{"formula": "hexagonal LaPt5", "sg": "P6/mmm", "xc": "r²SCAN", "resistivity at 300 K of a square wire 8 nm wide in r2SCAN [μΩ cm]": 19.4}
{"formula": "Zr3Pb", "sg": "I4/mmm", "xc": "r²SCAN", "resistivity at 300 K of a square wire 8 nm wide in r2SCAN [μΩ cm]": 66.9}
{"formula": "LiIr2Ge", "sg": "Fm-3m", "xc": "r²SCAN", "resistivity at 300 K of a square wire 8 nm wide in r2SCAN [μΩ cm]": 12.3}
{"formula": "thiospinel CuIr2S4", "xc": "r²SCAN", "resistivity at 300 K of a square wire 8 nm wide in r2SCAN [μΩ cm]": 170.1}